Within r²SCAN with HSE06 band edges, NbN on GaSb(001) (remark: this method failed a lab check: a barrier's change between two contacts on one III–V crystal; this method failed a lab check: a barrier's change between two nitrides or other such compounds on Si or Ge) is found to have an n-type barrier height of 0.26 eV and a p-type barrier height of 0.28 eV. Within r²SCAN+U, AgFeP2O7 [P21/c] is found to have a ratio of bulk modulus to shear modulus of 2.16, a longitudinal wave speed cL of 5.95 km s⁻¹, a transverse wave speed cT of 3.18 km s⁻¹, a Debye-averaged speed of sound of 3.55 km s⁻¹, a θD of 463 K and a minimum lattice thermal conductivity of 1.3 W/mK. Within r2SCAN, the Y-Pt compound Y5Pt [C2/m] is found to have a net magnetization of 0.17 Bohr magnetons per atom. Hf2Nb3MoC4 (hafnium niobium molybdenum carbide) [P3m1] was studied in PBEsol, where its heat of formation equals -0.40 eV/atom. Al2BaTe2Se2 [Cccm] was studied in r2SCAN, where its net magnetization equals 0.00 Bohr magnetons per atom. walstromite (Ca2BaSi3O9) was studied in r2SCAN, where its elastic constant C11 equals 165 GPa, its elastic constant C12 equals 58.4 GPa, its elastic constant C13 equals 49.9 GPa, its elastic constant C22 equals 132 GPa, its elastic constant C23 equals 46.7 GPa and its elastic constant C33 equals 177 GPa. Within r²SCAN+U, K2CoO2 (potassium cobalt oxide) [P21/c] is found to have a splitting between the top valence band and the next same-spin band of 0.00 eV. Mobile electrons in La2OC2N4 [C2/c] was studied in HSE06 + SOC, where its thermopower at 600 K for a doping level of 1e+18 cm⁻³ equals -683 μV/K, its thermopower at 600 K for a doping level of 1e+19 cm⁻³ equals -485 μV/K, its thermopower at 600 K for a doping level of 1e+20 cm⁻³ equals -291 μV/K and its thermopower at 600 K for a doping level of 1e+21 cm⁻³ equals -119 μV/K.